PET-OMAD-S (machine-learned potential) gives AgCuAl₆ (Cmmm) a unit cell volume of 246.3 Å³ and a number of atoms in the cell of 16.

PBE+D3 gives CeIn₃ (Pm3̄m) a unit cell volume (4 atoms) of 100.3 Å³.

N12 predicts that Ta₃Nb₃W₄Mo₂ (I4/mmm) has a unit cell volume of 396.1 Å³ and a number of atoms in the cell of 24.

r²SCAN predicts that CsMgSb (P4/nmm) has a unit cell volume of 220.4 Å³ and a number of atoms in the cell of 6.

r²SCAN+rVV10 gives Sc₂TiN₃ (I4/mmm) a unit cell volume (12 atoms) of 127.2 Å³.

r²SCAN gives Cu₂NiIn (Pmmn) a unit cell volume (Z = 2) of 106.6 Å³.

GGA-PBEsol predicts that Ir₄Ga₃Ge (P4/mmm) has a unit cell volume (8 atoms) of 111.5 Å³.

GGA-PBE gives NiHfTa₂O₈ (Cmm2) a unit cell volume of 285.8 Å³ and a number of atoms in the cell of 24.